Simulation summary

Formula; Space group; Case; Functional; Result; measured
NiCoPd2Ca2P4; No. 21; -; PBEsol+DMFT; electronic specific heat coefficient 27.29 mJ/(mol K²); -
Al2Pt2NiFeTi2; No. 115; -; r²SCAN; "convex hull distance ΔE_hull 0.0 meV/atom; energy of cohesion 5.47 eV atom⁻¹; density of states at the Fermi level 0.51 per eV per atom; band-structure Sommerfeld coefficient γ_band 9.52 mJ/(mol K²); ρ_calc 9.76 g/cc; formation energy with SOC -0.810 eV atom⁻¹"; -
Pt2Te3; No. 166; -; r²SCAN+rVV10; "constant-volume heat capacity at 50 K 50.5 J/(mol K); constant-volume heat capacity at 100 K 94.5 J/(mol K); constant-volume heat capacity at 200 K 116.0 J/(mol K); constant-volume heat capacity at 298 K 120.5 J/(mol K); constant-volume heat capacity at 600 K 123.5 J/(mol K); constant-volume heat capacity at 1000 K 124.5 J/(mol K)"; -
SnYLa2C; No. 123; -; r²SCAN; "convex hull distance ΔE_hull 37 meV/atom; energy of cohesion 5.21 eV atom⁻¹; density of states at the Fermi level 0.49 per eV per atom; band-structure Sommerfeld coefficient γ_band 5.80 mJ/(mol K²); ρ_calc 6.14 g/cc; formation energy with SOC -0.636 eV atom⁻¹"; -
Ga6Rh5Co; No. 71; -; r²SCAN; "convex hull distance ΔE_hull 7 meV/atom; energy of cohesion 4.71 eV atom⁻¹; density of states at the Fermi level 0.34 per eV per atom; band-structure Sommerfeld coefficient γ_band 9.7 mJ/(mol K²); ρ_calc 10.31 g/cc"; -
GaRu2YC; No. 63; -; r²SCAN; "convex hull distance ΔE_hull 0.0 meV/atom; energy of cohesion 5.90 eV atom⁻¹; density of states at the Fermi level 0.82 per eV per atom; band-structure Sommerfeld coefficient γ_band 9.70 mJ/(mol K²); ρ_calc 7.92 g/cc"; -
Co3O5Te; No. 2; -; PET-OMat, harmonic, at constant volume, on a structure that the potential relaxed and DFT didn't; lattice specific heat C_v at 298 K (harmonic phonons, ML potential) 186.3 J/(mol K); -
ZrMn2SiC; Cmcm; -; r²SCAN; "convex hull distance ΔE_hull 124 meV/atom; energy of cohesion 5.37 eV atom⁻¹; density of states at the Fermi level 0.51 per eV per atom; band-structure Sommerfeld coefficient γ_band 6.00 mJ/(mol K²); ρ_calc 6.25 g/cc"; -
Nb2AlN; P63/mmc; +1.2% biaxial strain in the (10-10) plane; PBEsol+DMFT; electronic specific heat coefficient 2.848 mJ/(mol K²); -
Fe3RhO; Pm-3m; -; r²SCAN; "convex hull distance ΔE_hull 392 meV/atom; energy of cohesion 4.76 eV atom⁻¹; density of states at the Fermi level 0.82 per eV per atom; band-structure Sommerfeld coefficient γ_band 9.65 mJ/(mol K²); ρ_calc 8.14 g/cc"; -
BiInPd6Ba2; No. 12; -; r²SCAN; "convex hull distance ΔE_hull 93 meV/atom; energy of cohesion 3.89 eV atom⁻¹; density of states at the Fermi level 0.48 per eV per atom; band-structure Sommerfeld coefficient γ_band 11.3 mJ/(mol K²); ρ_calc 8.37 g/cc; formation energy with SOC -0.547 eV atom⁻¹"; -
ZnMnZr2; No. 123; -; PBEsol+DMFT; electronic specific heat coefficient 7.904 mJ/(mol K²); -
PtCo3N; No. 221; -; PBEsol+DMFT; electronic specific heat coefficient 93.70 mJ/(mol K²); -
RhThSb; No. 216; -; r²SCAN+rVV10; "entropy of lattice vibrations at 50 K 16.8 J/(mol K); entropy of lattice vibrations at 100 K 49.8 J/(mol K); entropy of lattice vibrations at 200 K 95.4 J/(mol K); entropy of lattice vibrations at 298 K 123.9 J/(mol K); entropy of lattice vibrations at 600 K 175.5 J/(mol K); entropy of lattice vibrations at 1000 K 213.6 J/(mol K)"; -
Zn2AgTe3; No. 9; -; r²SCAN+rVV10; "convex hull distance ΔE_hull 79 meV/atom; energy of cohesion 2.64 eV atom⁻¹; density of states at the Fermi level 0.44 per eV per atom; band-structure Sommerfeld coefficient γ_band 6.18 mJ/(mol K²); ρ_calc 5.98 g/cc; formation energy with SOC -0.298 eV atom⁻¹"; -
Nb2CuCS2; P3m1; at 10 GPa; PBEsol+DMFT; electronic specific heat coefficient 3.966 mJ/(mol K²); -
RuNiV6; No. 200; -; r²SCAN; "convex hull distance ΔE_hull 24 meV/atom; energy of cohesion 5.10 eV atom⁻¹; density of states at the Fermi level 0.69 per eV per atom; band-structure Sommerfeld coefficient γ_band 12.96 mJ/(mol K²); ρ_calc 7.47 g/cc"; -
Mn2ScB6; No. 71; -; r²SCAN; "convex hull distance ΔE_hull 66 meV/atom; energy of cohesion 5.81 eV atom⁻¹; density of states at the Fermi level 0.21 per eV per atom; band-structure Sommerfeld coefficient γ_band 4.50 mJ/(mol K²); ρ_calc 4.65 g/cc"; -
A-site-ordered Mn2LaBaO6; -; -; r²SCAN+U; "convex hull distance ΔE_hull 0.0 meV/atom; density of states at the Fermi level 0.09 per eV per atom; band-structure Sommerfeld coefficient γ_band 2.2 mJ/(mol K²); ρ_calc 6.69 g/cc"; -
CrFeTe5; No. 58; -; PET-OMat, harmonic, at constant volume, on a structure that the potential relaxed and DFT didn't; lattice specific heat C_v at 298 K (harmonic phonons, ML potential) 166.6 J/(mol K); -
GdS; Fm-3m; -; r²SCAN; "convex hull distance ΔE_hull 0.0 meV/atom; energy of cohesion 5.76 eV atom⁻¹; density of states at the Fermi level 0.45 per eV per atom; band-structure Sommerfeld coefficient γ_band 2.12 mJ/(mol K²); ρ_calc 7.20 g/cc"; cohesive energy 266 kcal/mol (mass spectrometry), density 7.26 g/cm³ (cubic)
K3AgSe4; Immm; -; r²SCAN+rVV10; "convex hull distance ΔE_hull 84 meV/atom; energy of cohesion 2.91 eV atom⁻¹; density of states at the Fermi level 0.47 per eV per atom; band-structure Sommerfeld coefficient γ_band 8.80 mJ/(mol K²); ρ_calc 3.64 g/cc"; -
Nb2HfScC4; No. 160; -; r²SCAN; "convex hull distance ΔE_hull 44 meV/atom; energy of cohesion 7.49 eV atom⁻¹; density of states at the Fermi level 0.27 per eV per atom; band-structure Sommerfeld coefficient γ_band 5.04 mJ/(mol K²); ρ_calc 8.01 g/cc; formation energy with SOC -0.781 eV atom⁻¹"; -
AgPd10Mg6; No. 162; -; r²SCAN; "convex hull distance ΔE_hull 81 meV/atom; energy of cohesion 3.70 eV atom⁻¹; density of states at the Fermi level 0.26 per eV per atom; band-structure Sommerfeld coefficient γ_band 10.4 mJ/(mol K²); ρ_calc 8.12 g/cc"; -
MoW4; No. 2; -; PBEsol+DMFT; electronic specific heat coefficient 5.345 mJ/(mol K²); -
HfSc5N5; No. 12; -; r²SCAN; "convex hull distance ΔE_hull 28 meV/atom; energy of cohesion 6.56 eV atom⁻¹; density of states at the Fermi level 0.28 per eV per atom; band-structure Sommerfeld coefficient γ_band 7.3 mJ/(mol K²); ρ_calc 5.71 g/cc; formation energy with SOC -1.970 eV atom⁻¹"; -
Al2MgGeN4; No. 121; -; PET-OMAD-S (machine-learned potential); "softest optical mode frequency at q = 0 (negative if unstable) 275.3 cm-1; average linear CTE at 300 K 3.631 ppm/°C; mode-averaged Grüneisen parameter at T = 300 K 0.779; molar heat capacity at constant pressure and 300 K 131.28 J/(mol K); entropy at 298.15 K 100.80 J/(mol K)"; -
Cu3Co2Pt; No. 187; -; PBEsol+DMFT; electronic specific heat coefficient 116.70 mJ/(mol K²); -
Ba2CuP2O8; No. 12; -; r²SCAN; "entropy of lattice vibrations at 50 K 26 J/(mol K); entropy of lattice vibrations at 100 K 83 J/(mol K); entropy of lattice vibrations at 200 K 186 J/(mol K); entropy of lattice vibrations at 298 K 269 J/(mol K); entropy of lattice vibrations at 600 K 450 J/(mol K); entropy of lattice vibrations at 1000 K 603 J/(mol K)"; -
Al3AuRu2; No. 123; -; PBEsol+DMFT; electronic specific heat coefficient 3.390 mJ/(mol K²); -
Sc8CO3S3; No. 166; -; r²SCAN; "convex hull distance ΔE_hull 91 meV/atom; energy of cohesion 6.03 eV atom⁻¹; density of states at the Fermi level 0.39 per eV per atom; band-structure Sommerfeld coefficient γ_band 13.8 mJ/(mol K²); ρ_calc 3.84 g/cc"; -
α-Rh2As; -; -; r²SCAN, harmonic, at constant volume; isochoric heat capacity at 298 K from r2SCAN harmonic lattice dynamics 69.6 J/(mol K); -